crystal	space group	case	theory	remark	result
Zn3(AsO4)2	P21/c	Li on Zn's site, site 4e at 0.02 0.14 0.61, in the growth that favours it most	r²SCAN with HSE06 band edges	further charges may be stable	ΔEf(q = +1) with the Fermi energy at the VBM 3.06 eV; ΔEf(q = 0) with the Fermi energy at the VBM 2.12 eV; ΔEf(q = -1) with the Fermi energy at the VBM 3.13 eV
Mg2Au8Ge	Immm	-	r2SCAN	-	density of states at the Fermi energy 0.29 per eV per atom
Si22Ta11.9O50.9N15.2 glass	-	-	HSE06	a learned potential made the glass	calculated band gap including tail states 3.521 eV
NaAlW2O8	No. 15	-	r2SCAN	-	bulk modulus K 44 GPa
amorphous MgSrO2 on 4H-SiC	-	-	r²SCAN with hybrid band edges	a learned potential made the glass	ΔEv (hole barrier) 2.223 eV
Sr5Si7	No. 189	-	r2SCAN	-	C_abs/V of a small sphere in water (400–700 nm) 11 μm²/μm³; C_abs/V of a small sphere in water (700–1350 nm) 7.2 μm²/μm³
Ca3SeC3	P-6m2	-	SG4	-	elastic stiffness coefficient c13 21.51 GPa; elastic stiffness coefficient c33 130.0 GPa; elastic stiffness coefficient c44 27.84 GPa; ν (Hill average) 0.289; aggregate compressional wave velocity VP 5.883 km s⁻¹; polycrystalline shear wave velocity 3.203 km s⁻¹
C12H10N2O	Pc	-	r²SCAN+rVV10	-	Pugh ratio (K/G) 2.01; vl 3.81 km s⁻¹; S-wave velocity VS 2.09 km s⁻¹; average sound velocity 2.33 km s⁻¹; θD 331 K; κL,min 1.0 W/m-K